Crystal; Space group; System; Method; Result; measured
Ca3GeO; Pnma; -; r2SCAN; "highest mode slope 8.1 cm-1/GPa; highest mode Gruneisen parameter 1.18; least Gruneisen parameter of modes from 50 cm-1 -0.1; bulk modulus 63 GPa"; -
Fr2AmF6; P-3m1; -; r2SCAN; "other spins edge below the valence band top 2.12 eV; other spins edge above the conduction band bottom 1.90 eV"; -
TiNbF₆; I4/mmm, #139; -; r2SCAN+U shifted to the HSE06 gap; "direct absorption at 589 nm 0.00 per μm; efficiency of an ideal solar cell 0.5 μm thick by direct absorption 18.6 %"; -
Rb₆O(AsO₄)Cl; F4̄3m, #216; -; r2SCAN+rVV10; "electron density of states mass 0.44 m_e; effective density of conduction states at 300 K 7.4e+18 per cm³; distance to the next conduction band 1.77 eV; hole mass 29 m_e; hole density of states mass 39 m_e; effective density of valence states at 300 K 6e+21 per cm³"; -
C13H11ClO3S; P-1; -; r2SCAN+rVV10; "mean Bader charge (C) 0.02 e; mean Bader charge (H) 0.07 e; mean Bader charge (O) -1.33 e; mean Bader charge (S) 3.20 e; mean Bader charge (Cl) -0.23 e"; -
Na₅Fe₃F₁₄; P2₁/c, #14; -; r2SCAN+U; "Curie temperature 87 K; mean field temperature 207 K; Curie Weiss temperature -195 K; magnon bandwidth 30 meV; spin wave stiffness 75 meV Å²; exchange stiffness 0.54 pJ/m"; "Na5Fe3F14 (chiolite type): Curie-Weiss temperature -95 K; Na5Fe3F14 (phase not stated): Curie temperature 80 K"
YbMgH₄; Cmc2₁, #36; -; r2SCAN; "energy above hull 38 meV/atom; cohesive energy 2.64 eV/atom; density 5.25 g/cm³; formation energy with spin-orbit coupling -0.452 eV/atom"; -
SrGa₂O₄; P2₁/c, #14; Ga_Sr center, crystallographic site 4e, x/a = 0.22, y/b = 0.61, z/c = 0.23; DD-RSH-CAM; "transition level above valence band (+1/0) 3.90 eV; transition level below conduction band (+1/0) 2.72 eV; transition level above valence band (0/-1) 4.58 eV; transition level below conduction band (0/-1) 2.03 eV"; -
BaRhAl₄Si₂; P4/mmm, #123; -; r2SCAN; "shear modulus 56.1 GPa; Young's modulus 140 GPa; Poisson ratio 0.24; density 4.40 g/cm³; hydrostatic bulk modulus 91.2 GPa; universal anisotropy index 0.03"; -
zinc-blende GaP; -; Hᵢ–N_P pair; HSE06; "transition level above valence band (+1/0) 1.34 eV; transition level below conduction band (+1/0) 0.89 eV; transition level above valence band (0/-1) 1.82 eV; transition level below conduction band (0/-1) 0.41 eV"; -
Rb2CoSe2; Ibam; -; r2SCAN+rVV10; "mean phonon frequency (Rb) 75 cm-1; mean phonon frequency (Co) 165 cm-1; mean phonon frequency (Se) 120 cm-1"; -
ZrTiSiGe; Pmmm, #47; -; revTPSS; calculated band gap 0.00 eV; -